We ran r2SCAN on orthorhombic Al2Pt5La (#71) and found that its bulk modulus K is 165 GPa.
When tetragonal Mn2LaB2 (#139) is calculated with r2SCAN, the bulk modulus K is 116 GPa.